| formula | symmetry | case | method | remark | result |
|---|---|---|---|---|---|
| Ti2RhIrAs2 | Pm | N on As's site, site 1b at 0.12 0.5 0.88 | r2SCAN with HSE06 band edges | - | number of unpaired spins in charge state 0 0.00; number of unpaired spins in charge state -1 1; number of unpaired spins in charge state -2 2; number of unpaired spins in charge state -3 1; number of unpaired spins in charge state -4 0.00 |
| sulvanite NbCu₃S₄ | - | Hᵢ | r2SCAN with HSE06 band edges | - | number of unpaired spins in charge state +1 0.00; number of unpaired spins in charge state 0 1; number of unpaired spins in charge state -1 0.00 |
| Li₃BS₃ | Pnma, #62 | Cr_Li, Wyckoff 8d, x = 0.17, y = 0.51, z = 0.6 | r2SCAN with HSE06 band edges | further charges may be stable | number of unpaired spins in charge state +2 3; number of unpaired spins in charge state +1 4; number of unpaired spins in charge state 0 5; number of unpaired spins in charge state -1 4 |
| GaLu₅S₉ | P1̄, #2 | N_S, 2i position, fractional coordinates 0.48, 0.33, 0.04 | r2SCAN with HSE06 band edges | - | number of unpaired spins in charge state +2 1; number of unpaired spins in charge state +1 0.00; number of unpaired spins in charge state 0 1; number of unpaired spins in charge state -1 0.00 |
| ordered Hf₀.₈₇₅Zr₀.₁₂₅O₂ | P1, #1 | Oᵢ | r2SCAN with HSE06 band edges | further charges may be stable | number of unpaired spins in charge state +1 1; number of unpaired spins in charge state 0 0.00; number of unpaired spins in charge state -2 0.00 |
| monoclinic TaRbO₃ | C2/m, #12 | F_O, 4i position, fractional coordinates 0.33, 0, 0.91 | r2SCAN with HSE06 band edges | further charges may be stable | number of unpaired spins in charge state +1 0.00; number of unpaired spins in charge state 0 1 |